First-principles data

Ba2Mg6ZnIn in R-3m was studied in r2SCAN, where its rigidity modulus equals 20.3 GPa, its Young's modulus equals 49.7 GPa, its Poisson's ratio equals 0.23, its density equals 3.33 g/cm3, its incompressibility K equals 30.3 GPa and its universal elastic anisotropy index equals 0.34. Within r2SCAN+DMFT at 600 K, paramagnetic, GdNi7O12 in Im-3 is found to have a maximum DMFT instantaneous local moment √⟨m_z²⟩ of 1.37 μ_B, a maximum persistent local moment μ_loc (one Cartesian component, paramagnetic DMFT) of 1.07 μ_B and a DMFT band gap in the paramagnetic phase of 0.0 eV. Within r2SCAN+rVV10, Ba2Pt4Bi3Sb in P-4m2 is found to have a L* of 74, a color coordinate a* of 5, a yellowness (b*) of 7 and a chroma in the CIE L*a*b* colour space of 8. Within r2SCAN+U+rVV10, K2PbVCl8 in P2/m is found to have a net magnetic moment μ of 0.00 μ_B/atom. Within PET-OMat-S (machine-learned potential), Na2SrPbBr6 in R3 (remark: without LO-TO splitting) is found to have a maximum zone-center phonon frequency (no LO-TO splitting) of 143 1/cm. Lithium replacing zinc in Cu2ZnSnSe4 in I-42m (in the growth that favours it most) was studied in r2SCAN with HSE06 band edges, where its formation energy (EF = Eg/2) equals 0.33 eV. (H3O)Ti2O3(HF)F3·2H2O in P21 was studied in G₀W₀@r2SCAN, where its one-shot GW band gap equals 4.17 eV. CrPd9Au2 in P4/mmm was studied in r2SCAN, where its rigidity modulus equals 48.7 GPa, its Young's modulus equals 134 GPa, its Poisson's ratio equals 0.37, its density equals 12.7 g/cm3, its incompressibility K equals 174 GPa and its universal elastic anisotropy index equals 1.1.